Computed values

Within r²SCAN+rVV10 with HSE06 band edges, a Hf(0001) coating on HfO2(001) (baddeleyite structure) is found to have an n-type SBH of 1.15 eV. Measurements on Hf on HfO2 find a Schottky barrier for electrons of 2.15 eV (passive film grown on the metal, in electrolyte, internal photoemission).

Cr3Si on InGaAs2(001) was studied in r²SCAN with HSE06 band edges (remark: this method failed a lab check: a barrier's change between two contacts on one III–V crystal; this method failed a lab check: a barrier's change between two nitrides or other such compounds on Si or Ge), where its n-type SBH equals -0.0401 eV and its p-type SBH equals 0.559 eV.

Within r²SCAN with HSE06 band edges, HfMo2/ZnSe(001) (remark: this method failed its lab check) is found to have an n-type SBH of 0.94 eV and a p-type SBH of 1.35 eV.

Within r²SCAN+rVV10 with HSE06 band edges, monolayer SnO contacted by Ag(111) (remark: this method failed a lab check: a barrier's change between two contacts, against spectra) is found to have an n-type SBH of 1.35 eV and a p-type SBH of 2.64 eV.

Tl/BeTe(001) was studied in r²SCAN with HSE06 band edges (remark: this method failed a lab check: a barrier's change between two contacts on one III–V crystal; this method failed a lab check: a barrier's change between two nitrides or other such compounds on Si or Ge), where its n-type SBH equals 2.13 eV and its p-type SBH equals 0.27 eV.

V/CdSe(0001) was studied in r²SCAN with HSE06 band edges (remark: this method failed a lab check: a barrier's change between two contacts on one III–V crystal; this method failed a lab check: a barrier's change between two nitrides or other such compounds on Si or Ge), where its n-type SBH equals -0.239 eV and its p-type SBH equals 1.65 eV.

Within r²SCAN+rVV10 with HSE06 band edges, P6/mmm SrPd5(0001) on P-3m1 SrZn2P2(0001) (remark: this method failed a lab check: a barrier's change between two metals on one substrate) is found to have an n-type SBH of 0.81 eV and a p-type SBH of 0.64 eV.

Within r²SCAN+rVV10 with HSE06 band edges, a P63/mmc La(0001)/Cmce FeSi2(110) stack (remark: this method failed a lab check: a barrier's change between two metals on one substrate) is found to have an n-type SBH of 1.18 eV and a p-type SBH of 0.45 eV.